Calculated properties

With r2SCAN + SOC, we obtain for Co5Ni2Rh (space group Pmmn) a magnetic anisotropy energy of 0.025 meV per magnetic atom, a magnetic anisotropy field of 0.52 T, a magnetic hardness parameter of 0.41, a bound on the energy product of 415 kJ/m³ and a spin magnetisation of 1.52 T.